Calculated properties

BaFeS2O8 (P-3m1) | DFT-HSE06 | maximum atom-resolved spin moment 3.649 μ_B
MnPdS2 (R-3m) | DFT-HSE06 | maximum atom-resolved spin moment 3.036 μ_B